{"formula": "SrCaTeSe", "sg": "R3m", "case": "Dy on Ca's site, in the growth that favours it most", "xc": "r2SCAN+rVV10 with HSE06 band edges", "defect formation energy at mid-gap [eV]": -0.65}
{"formula": "AgBIF4", "sg": "#12", "xc": "r2SCAN+rVV10 shifted to the HSE06 gap", "computed absorption onset energy minus bandgap [eV]": 0.51, "direct-transition absorption onset at α = 10 × 10⁴ cm⁻¹ [eV]": 1.37, "photovoltaic efficiency limit of a 0.5 μm film from direct optical transitions [%]": 17.4}